Calculated properties

Cr₅SrSe₈ (space group Cm)
functional: r2SCAN
remark: metallic, and in good metals electrons carry most of the heat
Pugh's ductility index (B/G): 1.90
longitudinal sound velocity vL: 4.20 km/s
shear sound velocity: 2.34 km/s
average speed of sound: 2.60 km/s
Debye temp.: 278 K
minimum lattice thermal conductivity: 0.63 W m⁻¹ K⁻¹

La₅SrSe₈ (space group I4̄)
functional: r²SCAN+rVV10
remark: metallic, and in good metals electrons carry most of the heat
Pugh's ductility index (B/G): 2.05
longitudinal sound velocity vL: 4.19 km/s
shear sound velocity: 2.28 km/s
average speed of sound: 2.54 km/s
Debye temp.: 253 K
minimum lattice thermal conductivity: 0.54 W m⁻¹ K⁻¹

SnCaSe₃ (space group R3̄)
functional: r²SCAN+rVV10
Pugh's ductility index (B/G): 2.77
longitudinal sound velocity vL: 4.05 km/s
shear sound velocity: 2.00 km/s
average speed of sound: 2.25 km/s
Debye temp.: 222 K
minimum lattice thermal conductivity: 0.49 W m⁻¹ K⁻¹

Zn₂Ni₉Sb (space group P4/mmm)
functional: r2SCAN
remark: metallic, and in good metals electrons carry most of the heat
Pugh's ductility index (B/G): 2.35
longitudinal sound velocity vL: 5.64 km/s
shear sound velocity: 2.94 km/s
average speed of sound: 3.29 km/s
Debye temp.: 433 K
minimum lattice thermal conductivity: 1.3 W m⁻¹ K⁻¹

InSc₂YO (space group P4/mmm)
functional: r2SCAN
remark: metallic, and in good metals electrons carry most of the heat
Pugh's ductility index (B/G): 1.75
longitudinal sound velocity vL: 5.63 km/s
shear sound velocity: 3.21 km/s
average speed of sound: 3.57 km/s
Debye temp.: 398 K
minimum lattice thermal conductivity: 0.94 W m⁻¹ K⁻¹

zirconium monoboride (space group Pnma)
functional: r2SCAN
remark: metallic, and in good metals electrons carry most of the heat
Pugh's ductility index (B/G): 1.22
longitudinal sound velocity vL: 7.70 km/s
shear sound velocity: 4.81 km/s
average speed of sound: 5.30 km/s
Debye temp.: 661 K
minimum lattice thermal conductivity: 1.7 W m⁻¹ K⁻¹

MgTa2O6 (space group Pbcn)
functional: r2SCAN
Pugh's ductility index (B/G): 1.86
longitudinal sound velocity vL: 5.84 km/s
shear sound velocity: 3.27 km/s
average speed of sound: 3.64 km/s
Debye temp.: 482 K
minimum lattice thermal conductivity: 1.4 W m⁻¹ K⁻¹

SiBiP (space group Cc)
functional: r²SCAN+rVV10
remark: metallic, and in good metals electrons carry most of the heat
Pugh's ductility index (B/G): 2.19
longitudinal sound velocity vL: 3.37 km/s
shear sound velocity: 1.80 km/s
average speed of sound: 2.01 km/s
Debye temp.: 205 K
minimum lattice thermal conductivity: 0.45 W m⁻¹ K⁻¹

CaMo2O2(PO4)2 (space group C2/c)
functional: r²SCAN+U
Pugh's ductility index (B/G): 1.73
longitudinal sound velocity vL: 7.24 km/s
shear sound velocity: 4.14 km/s
average speed of sound: 4.59 km/s
Debye temp.: 598 K
minimum lattice thermal conductivity: 1.6 W m⁻¹ K⁻¹

IrCaP (space group P2₁3)
functional: r2SCAN
remark: metallic, and in good metals electrons carry most of the heat
Pugh's ductility index (B/G): 3.81
longitudinal sound velocity vL: 4.54 km/s
shear sound velocity: 2.00 km/s
average speed of sound: 2.26 km/s
Debye temp.: 249 K
minimum lattice thermal conductivity: 0.65 W m⁻¹ K⁻¹

CuRb₃Se₂ (space group R3̄c)
functional: r²SCAN+rVV10
Pugh's ductility index (B/G): 3.24
longitudinal sound velocity vL: 2.71 km/s
shear sound velocity: 1.27 km/s
average speed of sound: 1.43 km/s
Debye temp.: 127 K
minimum lattice thermal conductivity: 0.26 W m⁻¹ K⁻¹

ZnPdZrSc (space group P4mm)
functional: r2SCAN
remark: metallic, and in good metals electrons carry most of the heat
Pugh's ductility index (B/G): 2.85
longitudinal sound velocity vL: 4.82 km/s
shear sound velocity: 2.36 km/s
average speed of sound: 2.65 km/s
Debye temp.: 299 K
minimum lattice thermal conductivity: 0.76 W m⁻¹ K⁻¹